BaAs3 (C2/m) by r2SCAN+rVV10 → As–As nearest-neighbor distance 2.45 Å, minimum barium–arsenic bond distance d_min 3.26 Å
tetragonal Zr2NbAl (P4/mmm, tetragonal) by DFT (r2SCAN) → minimum zirconium–niobium bond distance d_min 2.95 Å, minimum zirconium–aluminum bond distance d_min 2.97 Å
tetragonal CeCrZrO6 (P42nm, tetragonal) by r2SCAN+U → minimum chromium–oxygen bond distance d_min 1.90 Å, minimum zirconium–oxygen bond distance d_min 2.07 Å, minimum cerium–oxygen bond distance d_min 2.18 Å
trigonal KPbYBr6 (P-31c, trigonal) by r2SCAN+rVV10 → minimum yttrium–bromine bond distance d_min 2.80 Å, minimum lead–bromine bond distance d_min 3.02 Å, minimum potassium–bromine bond distance d_min 3.24 Å